Crystal; Symmetry; Theory; Remark; Result
Ta₃V₂CN₄; No. 156; hybrid DFT (HSE06); -; unit cell volume (Z = 1) 99.32 Å³
Cu₄SnTe₄; No. 12; r2SCAN+rVV10; -; "cell volume V 1692 Å³; number of formula units Z 8; volume per atom 23.50 Å³"
ZrAu₂Ga; No. 225; SevenNet-0 (machine-learned potential); -; volume of the conventional unit cell (Z = 4) 300.0 Å³
Hf2Ni2SnGe; P-4m2; r2SCAN+rVV10; -; "unit cell volume 104.5 Å³; number of formula units Z 1"
B2AsP; I-42d; r2SCAN+rVV10; -; "volume of the unit cell 201.1 Å³; number of formula units Z 4"
KInS; No. 11; OFR2; -; "unit cell volume 171.9 Å³; number of atoms in the cell 6"
Y₆Sb₃AsSe₂; No. 5; DFT (r2SCAN); -; unit-cell volume (Z = 2) 649.5 Å³
NP-LaPtSn; -; PET-OMat-S (machine-learned potential); -; volume of the conventional unit cell (Z = 4) 292.9 Å³
CaGeO3 wollastonite; P-1; PET-OMAD-S (machine-learned potential); -; "unit cell volume 432.0 Å³; number of atoms in the cell 30"
NiO; No. 225; DFT (PBEsol); not the ground state; "cell volume (8 atoms) 69.79 Å³; volume per atom 8.724 Å³"
Y₄Ga₂O; No. 139; DFT (r2SCAN); -; "conventional cell volume 323.0 Å³; number of formula units Z 2"
Na₂LiInCl₆; No. 146; DFT-LDA; -; "unit cell volume (hexagonal axes) 691.9 Å³; number of formula units Z 3"
NaAu3TiTe4; P-43m; r2SCAN+rVV10; -; "unit cell volume (9 atoms) 266.8 Å³; volume per atom 29.64 Å³"
NdMgGa; No. 189; DFT (r2SCAN); -; "unit cell volume 218.0 Å³; number of atoms in the cell 9"
HgCrCl2; C2/m; r2SCAN+U+rVV10; -; "volume of the conventional unit cell 404.2 Å³; number of formula units Z 4"
IrPd; No. 166; DFT (PBEsol); -; "volume of the conventional unit cell (hexagonal axes) 85.29 Å³; number of atoms in the cell 6; volume per atom 14.21 Å³"